{"formula": "CoAsO4", "sg": "P2/m, monoclinic", "xc": "G0W0+BSE", "lowest dipole-allowed exciton energy [eV]": 4.034}
{"formula": "C5FeO5", "sg": "C2/c", "case": "at 1.5 GPa", "xc": "HSE06+BSE", "lowest dipole-allowed exciton energy [eV]": 2.569}